According to r2SCAN+rVV10, tetragonal Mo2B (101) deposited on tetragonal PdSe (110) has a shortest distance across of 2.01 Å.
According to r2SCAN meta-GGA, Sr2CoZnN [P4/mmm] has a mean spins with what they induce (Co) of 0.89 μB.
At the DFT (PBEsol) level, K2RuO2F [P-3m1] shows a lowest optical phonon at the zone centre (negative if imaginary) of 102.9 cm⁻¹.
According to vdW-DF3-opt1, Ag3Ga [Pm-3m] has a lowest optical phonon at the zone centre (negative if imaginary) of 87.53 cm⁻¹.
According to PET-OMAD-S (machine-learned potential), AuMgBi [F-43m] (at 3 GPa) has a lowest optical phonon at the zone centre (negative if imaginary) of 116.5 cm⁻¹.
At the r2SCAN+U level, K2MoO2(PO4) [Fmm2] shows an electron density of states mass of 8.3 m_e, an effective density of conduction states at 300 K of 6e+20 per cm³, a distance to the next conduction band of its spin of 0.50 eV, a hole mass of 12 m_e, a hole density of states mass of 12 m_e and an effective density of valence states at 300 K of 1e+21 per cm³.
At the r2SCAN with the gap of HSE06, with independent particles level, BaLaInO4 [Pca21] shows a highest principal refractive index at 450 nm of 2.08.
According to r2SCAN+rVV10, cubic CsLiMoO4 has a net moment of 0.00 μB per atom.
At the r2SCAN meta-GGA level, L12 LaPd3 [Pm-3m] (remark: without LO-TO splitting) shows a top optical phonon of 150 cm⁻¹.
According to r2SCAN meta-GGA, HfVAu4 [P4/mmm] has a mean Bader basin volume (Hf) of 12.7 Å³, a mean Bader basin volume (V) of 10.9 Å³ and a mean Bader basin volume (Au) of 20.5 Å³.
According to r2SCAN+rVV10, Cs3PmTm2S6 [C2/m] (remark: 4f levels left out) has a computed band gap of 2.40 eV.
At the r2SCAN+rVV10 level, a-Si77C15H8 (density 2.190 g/cm³) (remark: a learned potential made the glass; this method failed its lab check; its conductivities tend to be low) shows a Allen-Feldman thermal conductivity (100 K) of 0.380 W/(m K), a Allen-Feldman thermal conductivity (150 K) of 0.509 W/(m K), a Allen-Feldman thermal conductivity (200 K) of 0.584 W/(m K), a Allen-Feldman thermal conductivity (250 K) of 0.629 W/(m K), a Allen-Feldman thermal conductivity (400 K) of 0.689 W/(m K) and a Allen-Feldman thermal conductivity (500 K) of 0.705 W/(m K).
At the r2SCAN meta-GGA level, GaAsO3 [Pcca] shows an electron density of states mass of 0.55 m_e, an effective density of conduction states at 300 K of 1e+19 per cm³, a distance to the next conduction band of 0.96 eV, a hole mass of 1.2 m_e, a hole density of states mass of 1.3 m_e and an effective density of valence states at 300 K of 3.8e+19 per cm³.
At the r2SCAN meta-GGA level, BaMo2O5(SeO3)2 [Cmc21] shows a rms displacement at 298 K (Se, a) of 0.083 Å, a rms displacement at 298 K (Se, b) of 0.102 Å, a rms displacement at 298 K (Se, c) of 0.102 Å, a rms displacement at 298 K (O, a) of 0.117 Å, a rms displacement at 298 K (O, b) of 0.140 Å and a rms displacement at 298 K (O, c) of 0.137 Å.
According to r2SCAN+rVV10, tetragonal Sm2O2Te (103) deposited on cubic AlSb (110) has a work of separation of 0.91 J/m², a shortest distance across of 1.82 Å and an interface dipole of -1.63 eV.
At the r2SCAN+U+rVV10 level, Cs4KCr3Cl12 [I4/mmm] shows an effective density of valence states at 300 K of 1.2e+19 per cm³, a distance to the next valence band of its spin of 0.22 eV and a distance to the valence top of the other spin of 1.98 eV.
According to PET-MAD-S 1.6 (machine-learned potential), ordered Zr2Se0.5S0.5 [P-6m2] has a lowest optical phonon at the zone centre (negative if imaginary) of 71.36 cm⁻¹.
At the r2SCAN meta-GGA level, ullmannite-type BiIrTe shows an elastic constant (C11) of 242 GPa, an elastic constant (C12) of 59.4 GPa and an elastic constant (C44) of 65.1 GPa.
According to r2SCAN+rVV10, amorphous 68.9SiO2–9.3Al2O3–10.9CaO–10.9GeO2 (mol%) (remark: a learned potential made the glass) has a mean Born charge (Al) of 2.68 e, a mean Born charge (Ca) of 2.33 e, a mean Born charge (Ge) of 3.21 e, a mean Born charge (O) of -1.66 e and a mean Born charge (Si) of 3.17 e.
According to r2SCAN+rVV10 with HSE06 band edges, Se vacancy in Ge4SeS3 [P-1] (remark: further charges may be stable) has an emission width at 300 K (hole capture at charge -1) of 0.42 eV.
According to r2SCAN+rVV10, Rb8SnO6 [P63cm] has a field gradient Vzz (Sn) of 2.69 ×10²¹ V/m² and a field gradient's asymmetry (Sn) of 0.00.
At the DFT (PBEsol) level, ordered AlSb0.5As0.5 [P-6m2] (1 + 1 superlattice) shows a computed band gap of 0.00 eV.
According to DFT-LDA, MgTaRh2 [Fm-3m] has an energy of formation of -0.56 eV per atom.
According to r2SCAN meta-GGA, Ba2CaGa2 [R-3m] has a shear modulus of 10.5 GPa, a Young's modulus of 27.2 GPa, a Poisson ratio of 0.30, a density of 4.41 g/cm³, a hydrostatic bulk modulus of 22.1 GPa and a universal anisotropy index of 3.8.